{"compound": "amorphous Si93N7 at 2.264 g/cm³", "method": "r2SCAN+rVV10", "remark": "a learned potential made the glass", "constant-volume specific heat (harmonic approximation, 500 K) [J/(g K)]": 0.839, "constant-volume specific heat (harmonic approximation, 600 K) [J/(g K)]": 0.862}
{"compound": "orthorhombic Sr₃Sn₂O₇(100) with a cubic PtP₂(100) overlayer", "method": "r2SCAN+rVV10", "work of separation per unit area [J/m²]": 0.89, "closest atomic contact across the interface [angstrom]": 1.65, "interface dipole [eV]": 4.52}
{"compound": "GaAlSb₂", "space_group": "R3m", "system": "(01-18) slab", "method": "r2SCAN+rVV10", "surface formation energy [J/m²]": 0.73}
{"compound": "C₉H₁₁N₃O₃S₂", "space_group": "P-1", "method": "r2SCAN+rVV10", "d_NN(H–N) [angstrom]": 1.03, "d_NN(C–H) [angstrom]": 1.08, "d_NN(C–N) [angstrom]": 1.34, "d_NN(O–S) [angstrom]": 1.44}
{"compound": "Hf₂PNSe", "space_group": "R3m", "method": "r2SCAN+rVV10", "magnetization M [μB/atom]": 0.00}
{"compound": "Ni₈Ir", "space_group": "I4/mmm", "method": "r2SCAN", "calculated density [g cm⁻³]": 11.06, "formation energy ΔE_cp relative to the most competing phases [meV per atom]": 10, "atomisation energy per atom [eV/atom]": 4.92, "Fermi-level density of states [per eV per atom]": 1.01}
{"compound": "Ca₄BiNTe", "space_group": "Cmcm", "method": "HSE06+SOC", "undoped Seebeck coefficient at 600 K in the density-of-states scattering model [μV K⁻¹]": 108, "undoped Seebeck coefficient at 900 K in the density-of-states scattering model [μV K⁻¹]": 14}
{"compound": "Ba₂SrNpS₆", "space_group": "P2₁/c", "method": "r2SCAN+rVV10", "energy offset ΔE to the next same-spin valence band [eV]": 0.00}
{"compound": "ZrHfN₂", "space_group": "R-3m", "method": "HSE06", "calculated energy band gap [eV]": 0.00}
{"compound": "Zn3TeSe2", "space_group": "Cc", "system": "holes", "method": "r2SCAN+SOC", "(S²σ/τ)_max at T = 300 K [×10¹⁰ W/(m K² s)]": 6.3, "(S²σ/τ)_max at T = 600 K [×10¹⁰ W/(m K² s)]": 20, "(S²σ/τ)_max at T = 900 K [×10¹⁰ W/(m K² s)]": 36}
{"compound": "CaLaAsTe", "space_group": "R3m", "method": "r2SCAN+rVV10", "E(VB) − E(VB−1) [eV]": 0.00}
{"compound": "LiCa2SbO", "space_group": "P4/mmm", "method": "HSE06", "calculated energy band gap [eV]": 0.95}
{"compound": "tetragonal scheelite BiVO4", "space_group": "I41/a", "system": "Nb substituting for Bi, 1 in 4", "method": "HSE06", "calculated energy separation between the highest filled and lowest empty states [eV]": 1.383, "net spin magnetic moment per cell [μ_B]": 2, "max. atomic spin moment m_s [μ_B]": 0.774}
{"compound": "NbMo", "space_group": "Imm2", "method": "PBEsol", "V/N [A^3/atom]": 16.3}
{"compound": "petedunnite (CaZnSi₂O₆)", "system": "(010) slab, outermost layer a half layer of O, subsurface Ca, from the bulk band edges", "method": "r2SCAN", "surface IP [eV]": 7.35}
{"compound": "Ti4Ir2Cu3", "space_group": "P-3m1", "method": "r2SCAN", "Fermi-level DOS projected onto Ti 3d orbitals (per eV per Ti atom)": 0.60, "Fermi-level DOS projected onto Ir 5d orbitals (per eV per Ir atom)": 0.15, "Fermi-level DOS projected onto Cu 3d orbitals (per eV per Cu atom)": 0.075}